Simulation summary

Task: estimate the r²SCAN+rVV10 result for C$_{18}$H$_{16}$Cl$_{2}$ (P$\bar{1}$).
Answer: main component V$_{zz}$ of the EFG tensor at Cl 33.2 ×10²¹ V/m², asymmetry parameter of the electric field gradient at Cl 0.18, magnitude of the Cl quadrupole coupling constant 65.5 MHz and highest nuclear quadrupole resonance frequency of chlorine 32.9 MHz

Task: estimate the r²SCAN result for Li$_{4}$Cu$_{2}$GaGe (P$\bar{4}$m2).
Answer: main component V$_{zz}$ of the EFG tensor at Cu 1.18 ×10²¹ V/m², asymmetry parameter of the electric field gradient at Cu 0.89, magnitude of the Cu quadrupole coupling constant 6.30 MHz, highest nuclear quadrupole resonance frequency of copper 3.54 MHz, main component V$_{zz}$ of the EFG tensor at Ga -1.34 ×10²¹ V/m² and asymmetry parameter of the electric field gradient at Ga 0.00

Q: What does r²SCAN+rVV10 give for AgAuTe$_{2}$ (C2/m)?
A: The main component V$_{zz}$ of the EFG tensor at Ag is 8.76 ×10²¹ V/m², the asymmetry parameter of the electric field gradient at Ag is 0.17, the main component V$_{zz}$ of the EFG tensor at Te is 10.0 ×10²¹ V/m² and the asymmetry parameter of the electric field gradient at Te is 0.07.

Q: What does r²SCAN give for Ce$_{6}$Ru$_{2}$Pb (C2/m)?
A: The main component V$_{zz}$ of the EFG tensor at Ru is 19.8 ×10²¹ V/m², the asymmetry parameter of the electric field gradient at Ru is 0.12, the magnitude of the Ru quadrupole coupling constant is 221 MHz, the highest nuclear quadrupole resonance frequency of ruthenium is 66.0 MHz, the main component V$_{zz}$ of the EFG tensor at Pb is -11.7 ×10²¹ V/m² and the asymmetry parameter of the electric field gradient at Pb is 0.64.

Q: What does r²SCAN give for CaLaMgNbO6 (Cm)?
A: The main component V$_{zz}$ of the EFG tensor at Nb is -2.23 ×10²¹ V/m², the asymmetry parameter of the electric field gradient at Nb is 0.60, the magnitude of the Nb quadrupole coupling constant is 17.3 MHz and the highest nuclear quadrupole resonance frequency of niobium is 2.79 MHz.

Task: estimate the r²SCAN result for Mg$_{4}$Ag$_{5}$Al (P4/mmm).
Answer: main component V$_{zz}$ of the EFG tensor at Al -0.59 ×10²¹ V/m², asymmetry parameter of the electric field gradient at Al 0.00, magnitude of the Al quadrupole coupling constant 2.08 MHz and highest nuclear quadrupole resonance frequency of aluminum 0.625 MHz

Task: estimate the r²SCAN+rVV10 result for GaC5NH5I3 (P-1).
Answer: main component V$_{zz}$ of the EFG tensor at N -3.82 ×10²¹ V/m², asymmetry parameter of the electric field gradient at N 0.22, magnitude of the N quadrupole coupling constant 1.89 MHz, highest nuclear quadrupole resonance frequency of nitrogen 1.52 MHz, main component V$_{zz}$ of the EFG tensor at Ga -1.15 ×10²¹ V/m² and asymmetry parameter of the electric field gradient at Ga 0.26

Q: What does r²SCAN give for CrAgAl$_{2}$ (P4/mmm)?
A: The main component V$_{zz}$ of the EFG tensor at Cr is 3.71 ×10²¹ V/m², the asymmetry parameter of the electric field gradient at Cr is 0.00, the magnitude of the Cr quadrupole coupling constant is 13.5 MHz, the highest nuclear quadrupole resonance frequency of chromium is 6.73 MHz, the main component V$_{zz}$ of the EFG tensor at Ag is 0.96 ×10²¹ V/m² and the asymmetry parameter of the electric field gradient at Ag is 0.00.

Task: estimate the r²SCAN result for Sc$_{12}$Ni$_{6}$Te (Im$\bar{3}$).
Answer: main component V$_{zz}$ of the EFG tensor at Sc 2.90 ×10²¹ V/m², asymmetry parameter of the electric field gradient at Sc 0.95, magnitude of the Sc quadrupole coupling constant 15.4 MHz, highest nuclear quadrupole resonance frequency of scandium 2.99 MHz, main component V$_{zz}$ of the EFG tensor at Ni -8.71 ×10²¹ V/m² and asymmetry parameter of the electric field gradient at Ni 0.98

Q: What does r²SCAN give for ScMgPdPt (P4mm)?
A: The main component V$_{zz}$ of the EFG tensor at Sc is 0.85 ×10²¹ V/m², the asymmetry parameter of the electric field gradient at Sc is 0.00, the magnitude of the Sc quadrupole coupling constant is 4.51 MHz, the highest nuclear quadrupole resonance frequency of scandium is 0.966 MHz, the main component V$_{zz}$ of the EFG tensor at Mg is 0.21 ×10²¹ V/m² and the asymmetry parameter of the electric field gradient at Mg is 0.00.

Q: What does r²SCAN+U give for BaV13O18 (P1)?
A: The main component V$_{zz}$ of the EFG tensor at Ba is 2.16 ×10²¹ V/m², the asymmetry parameter of the electric field gradient at Ba is 0.42, the magnitude of the Ba quadrupole coupling constant is 12.3 MHz and the highest nuclear quadrupole resonance frequency of barium is 6.36 MHz.

Task: estimate the r²SCAN+U result for Cu2CmO4 (I41/a).
Answer: main component V$_{zz}$ of the EFG tensor at Cu -9.62 ×10²¹ V/m², asymmetry parameter of the electric field gradient at Cu 0.13, magnitude of the Cu quadrupole coupling constant 51.2 MHz, highest nuclear quadrupole resonance frequency of copper 25.6 MHz, main component V$_{zz}$ of the EFG tensor at O 9.70 ×10²¹ V/m² and asymmetry parameter of the electric field gradient at O 0.62